Q: What does PBE give for Na5MgSiAs [Pmma, No. 51]?
A: The net magnetic moment per formula unit is 0.00 μB.

Task: estimate the mBEEF result for RuFe2ZnC [P4/mmm, No. 123] (remark: other calculations of this phase find no net moment).
Answer: total magnetic moment 4.24 μB/formula unit

Task: estimate the r2SCAN result for LiBaAsP6 [P-1, No. 2].
Answer: net magnetic moment per formula unit 0.00 μB

Task: estimate the PBEsol result for YCoH4 [Cmcm, No. 63].
Answer: magnetic moment per formula unit 0.00 μB

Task: estimate the PBE+D3 result for C40 TaSi2.
Answer: magnetic moment 0.00 μB/formula unit

Q: What does PBE give for Ti3VO6 [R3, No. 146]?
A: The total magnetic moment is 1.08 μB per formula unit.

Q: What does r2SCAN+U give for Ce4Mn4O11 [Pm, No. 6]?
A: The magnetic moment is 4.00 μB per formula unit.

Q: What does r2SCAN+U give for TiWF6 [P-1] (remark: the magnetic order is undecided)?
A: The total magnetic moment is 0.00 μB per formula unit.

Task: estimate the r2SCAN result for Ti2MoTc [Fm-3m].
Answer: total magnetic moment 0.00 μB per formula unit

Q: What does r2SCAN give for Gd2Cu2As3O [P21/m, No. 11] (remark: the magnetic order is undecided)?
A: The total spin moment is 0.00 μB/formula unit.

Q: What does r2SCAN+rVV10 give for ScInSb2 [P63/mmc, No. 194]?
A: The net magnetic moment is 0.00 μB per formula unit.

Task: estimate the r2SCAN result for LiOsWO6 [P42nm, No. 102].
Answer: total magnetic moment 0.00 μB per formula unit